Task: estimate the DFT (r2SCAN) result for Tb3Al (Pm-3m, no. 221).
Answer: unit cell volume (4 atoms) 107.6 Å³

Task: estimate the DFT-PBE result for PbSbAsO6 (P312).
Answer: unit cell volume 128.2 Å³ and number of atoms in the cell 9

Q: What does DFT-PBE give for LaIrGe3 (I4mm, no. 107)?
A: The unit cell volume is 203.6 Å³ and the number of atoms in the cell is 10.

Task: estimate the PET-OMat-S+D3(BJ) (machine-learned potential) result for InGa2AsSb2 (Imm2, no. 44).
Answer: unit cell volume 343.5 Å³, number of formula units Z 2 and volume per atom 28.62 Å³